{"formula": "Hf2Mn12P7", "sg": "P-6", "xc": "r2SCAN meta-GGA", "second-order elastic constant C11 [GPa]": 221, "second-order elastic constant C12 [GPa]": 35.0, "second-order elastic constant C13 [GPa]": 60.4, "second-order elastic constant C33 [GPa]": 177, "second-order elastic constant C44 [GPa]": 104}
{"formula": "TlMnF4", "sg": "C2/c", "xc": "r2SCAN+U", "second-order elastic constant C44 [GPa]": 35.5, "second-order elastic constant C55 [GPa]": 24.0, "second-order elastic constant C66 [GPa]": 21.4, "second-order elastic constant C15 [GPa]": 8.0, "second-order elastic constant C25 [GPa]": 0.0, "second-order elastic constant C35 [GPa]": -4.0}
{"formula": "Ag2O5S", "sg": "C2/m, no. 12", "xc": "r2SCAN meta-GGA", "second-order elastic constant C46 [GPa]": 8.3}
{"formula": "FeLi4O6Ru", "sg": "C2, no. 5", "xc": "r2SCAN+U", "second-order elastic constant C44 [GPa]": 50.8, "second-order elastic constant C55 [GPa]": 53.9, "second-order elastic constant C66 [GPa]": 85.1, "second-order elastic constant C15 [GPa]": 21.8, "second-order elastic constant C25 [GPa]": -15.8, "second-order elastic constant C35 [GPa]": 1.5}
{"formula": "HfN4Ti4", "sg": "I4/m, no. 87", "xc": "r2SCAN meta-GGA", "second-order elastic constant C16 [GPa]": 26.1}
{"formula": "CaCu2Sc", "sg": "P4/mmm, no. 123", "xc": "r2SCAN meta-GGA", "second-order elastic constant C11 [GPa]": 89.0, "second-order elastic constant C12 [GPa]": 45.8, "second-order elastic constant C13 [GPa]": 38.5, "second-order elastic constant C33 [GPa]": 108, "second-order elastic constant C44 [GPa]": 24.4, "second-order elastic constant C66 [GPa]": 34.4}
{"formula": "Co5InY12", "sg": "Immm, no. 71", "xc": "r2SCAN meta-GGA", "second-order elastic constant C11 [GPa]": 92.2, "second-order elastic constant C12 [GPa]": 30.6, "second-order elastic constant C13 [GPa]": 32.9, "second-order elastic constant C22 [GPa]": 91.9, "second-order elastic constant C23 [GPa]": 45.1, "second-order elastic constant C33 [GPa]": 96.8}
{"formula": "MoTi6V2", "sg": "P-1, no. 2", "xc": "r2SCAN meta-GGA", "second-order elastic constant C24 [GPa]": 0.6, "second-order elastic constant C25 [GPa]": 3.1, "second-order elastic constant C26 [GPa]": -2.6, "second-order elastic constant C34 [GPa]": 1.1, "second-order elastic constant C35 [GPa]": -1.9, "second-order elastic constant C36 [GPa]": -3.0}
{"formula": "Fr2KNbTe4", "sg": "I-42m", "xc": "r2SCAN+rVV10", "remark": "elastically unstable", "second-order elastic constant C11 [GPa]": 29.3, "second-order elastic constant C12 [GPa]": 5.4, "second-order elastic constant C13 [GPa]": 5.0, "second-order elastic constant C33 [GPa]": 28.7, "second-order elastic constant C44 [GPa]": -1.2, "second-order elastic constant C66 [GPa]": -0.9}
{"formula": "As2LaRu2", "sg": "P4/nmm, no. 129", "xc": "r2SCAN meta-GGA", "second-order elastic constant C11 [GPa]": 223, "second-order elastic constant C12 [GPa]": 126, "second-order elastic constant C13 [GPa]": 113, "second-order elastic constant C33 [GPa]": 230, "second-order elastic constant C44 [GPa]": 59.2, "second-order elastic constant C66 [GPa]": 49.1}
{"formula": "Sc7In3N2", "sg": "Cmmm", "xc": "r2SCAN meta-GGA", "second-order elastic constant C11 [GPa]": 194, "second-order elastic constant C12 [GPa]": 48.5, "second-order elastic constant C13 [GPa]": 56.3, "second-order elastic constant C22 [GPa]": 160, "second-order elastic constant C23 [GPa]": 56.2, "second-order elastic constant C33 [GPa]": 206}
{"formula": "Bi2Pd9Ti", "sg": "P4/mmm, no. 123", "xc": "r2SCAN meta-GGA", "second-order elastic constant C11 [GPa]": 202, "second-order elastic constant C12 [GPa]": 133, "second-order elastic constant C13 [GPa]": 127, "second-order elastic constant C33 [GPa]": 188, "second-order elastic constant C44 [GPa]": 40.8, "second-order elastic constant C66 [GPa]": 60.9}